First-principles data

According to r²SCAN, C14 Laves phase BaMg2 has a ρ_calc of 3.03 g/cm³, an energy above the lowest-energy combination of other phases of -25 meV/atom, a cohesive energy of 1.92 eV atom⁻¹ and a N(EF) of 0.83 per eV per atom.
At the r²SCAN+rVV10 level, amorphous As47Te53 (remark: a learned potential made the glass) shows a density d of 5.35 g/cm³.
According to r²SCAN, Y2Zr2N3 (space group C2/m) has a ρ_calc of 6.16 g/cm³, an energy above the lowest-energy combination of other phases of 41 meV/atom and a N(EF) of 0.34 per eV per atom.
According to r²SCAN, Er5Pt3 (space group P63/mcm) has a ρ_calc of 13 g/cm³.
According to r²SCAN, BiWSbO6 (space group C2) has a ρ_calc of 7.97 g/cm³, an energy above the lowest-energy combination of other phases of 13 meV/atom and a cohesive energy of 5.14 eV atom⁻¹.
According to r²SCAN+rVV10, amorphous Si86Ge14 oxide (remark: a learned potential made the glass) has a volumetric mass density of 2.507 g/cm³, a Young modulus of 66.405 GPa, a ⟨CN_cation⟩ of 4.010, a bond length averaged over all bonds of 1.639 angstrom and a per-atom formation energy of -2.792 eV atom⁻¹.
At the r²SCAN level, Cu2GeO5 (space group C2/c) shows a ρ_calc of 6.02 g/cm³, an energy above the lowest-energy combination of other phases of 110 meV/atom and a cohesive energy of 4.20 eV atom⁻¹.
At the rev-vdW-DF2 level, CaI2 (calcium iodide) (space group P-3m1) shows a ρ_calc of 4.08 g/cm³ and an energy above the lowest-energy combination of other phases of -652 meV/atom. As measured, it has a density of 3.95 g/cm³ (293 K).
According to r²SCAN, α-USrO4 has a ρ_calc of 7.857 g/cm³, a mean NN distance of 2.178 angstrom, a cell length a of 3.921 angstrom, a c-axis lattice parameter of 18.55 angstrom and a mean Sr-site bond distance (CN = 8) of 2.545 angstrom. In experiments on USrO4 (R-3m), a = 3.99, c = 18.37 Å.
According to r²SCAN, AgIrF5 (space group C2/c) has a ρ_calc of 6.35 g/cm³.
According to r²SCAN, SiS2 (silicon disulfide) (space group Fd-3m) has a ρ_calc of 2.90 g/cm³, an energy above the lowest-energy combination of other phases of 167 meV/atom and a cohesive energy of 4.12 eV atom⁻¹. In the lab, SiS2 (Ibam) shows a cohesive energy of 4.21 eV per atom (heats of formation). In the lab, SiS2 (orthorhombic, Ibam) shows a density of 2.02 g/cm³.
According to r²SCAN, Ru2WReO8 (space group Pnn2) has a ρ_calc of 9.28 g/cm³, an energy above the lowest-energy combination of other phases of 56 meV/atom, a cohesive energy of 5.84 eV atom⁻¹ and a N(EF) of 0.09 per eV per atom.
According to r²SCAN+rVV10, Cd2Tl5 (space group I4/mmm) has a ρ_calc of 11.05 g/cm³, an energy above the lowest-energy combination of other phases of 28 meV/atom, a cohesive energy of 2.03 eV atom⁻¹ and a N(EF) of 0.46 per eV per atom.
According to PBEsol, YAu4In5Sn2 (space group P-42m) has a ρ_calc of 9.73 g/cm³, an energy above the lowest-energy combination of other phases of 58 meV/atom and a N(EF) of 0.40 per eV per atom.
According to r²SCAN, Ti2Ga (space group I4/mmm) has a ρ_calc of 5.66 g/cm³, a cohesive energy of 4.46 eV atom⁻¹ and a N(EF) of 0.569 per eV per atom.
At the PBEsol level, Li12Ca2La2Te3 (space group P4/nmm) shows a ρ_calc of 2.84 g/cm³, an energy above the lowest-energy combination of other phases of 25 meV/atom and a N(EF) of 0.52 per eV per atom.
At the r²SCAN level, L12 Ni3Ge shows a ρ_calc of 9.37 g/cm³, an energy above the lowest-energy combination of other phases of -37 meV/atom, a cohesive energy of 4.70 eV atom⁻¹ and a N(EF) of 0.53 per eV per atom.
At the r²SCAN level, ZrNb6S8 (space group P-6m2) shows a ρ_calc of 5.94 g/cm³, an energy above the lowest-energy combination of other phases of 98 meV/atom, a cohesive energy of 5.72 eV atom⁻¹ and a N(EF) of 0.49 per eV per atom.
At the r²SCAN+rVV10 level, K2HgZn2SnTe6 (space group C2/c) shows a ρ_calc of 5.15 g/cm³, an energy above the lowest-energy combination of other phases of 26 meV/atom and a cohesive energy of 2.65 eV atom⁻¹.
According to r²SCAN, FeRu3Ga2 (space group Amm2) has a ρ_calc of 10.32 g/cm³, a mean NN distance of 2.565 angstrom, an average bond length from Fe to its 10 closest atoms of 2.658 angstrom and an average bond length from Ru to its 10 closest atoms of 2.665 angstrom.
According to r²SCAN, TmCo4B (space group P6/mmm) has a ρ_calc of 9.56 g/cm³, an energy above the lowest-energy combination of other phases of 46 meV/atom and a N(EF) of 0.58 per eV per atom.
According to r²SCAN, YAgSn (space group P-62m) has a ρ_calc of 7.40 g/cm³, an energy above the lowest-energy combination of other phases of 19 meV/atom, a cohesive energy of 4.06 eV atom⁻¹ and a N(EF) of 0.14 per eV per atom.
According to r²SCAN, Sr2Ag4Sn3Sb (space group P-4m2) has a ρ_calc of 6.98 g/cm³.
At the r²SCAN level, Ag2HgSnSeS3 (space group Cm) shows a ρ_calc of 5.78 g/cm³, an energy above the lowest-energy combination of other phases of 6 meV/atom and a cohesive energy of 2.91 eV atom⁻¹.